Calculated properties

When RbAlH2 (Cmcm) is calculated with r2SCAN+rVV10, the total magnetic moment is 0.00 μB per formula unit.